Computed values

La7SbS5 (Cmcm)
functional: r2SCAN+rVV10
electron occupation of the 5d subshell per lanthanum atom: 2.1
lanthanum 5d band centre (filled states only, Fermi level at zero): -2.76 eV
electron occupation of the 4f subshell per lanthanum atom: 0.2
lanthanum 4f band centre (filled states only, Fermi level at zero): -2.30 eV
electron occupation of the 5s subshell per antimony atom: 1.5
antimony 5s band centre (filled states only, Fermi level at zero): -9.31 eV

Sn2Ge4Te7 (R-3m)
functional: r2SCAN+rVV10
DOS at the Fermi level (SOC included): 0.37 per eV per atom